Crystal & Symmetry & Theory & Total spin moment per formula unit [μB] \\
\hline
Sr$_3$FeN$_3$ & P6$_3$/m, No. 176 & r2SCAN meta-GGA & 0.00 \\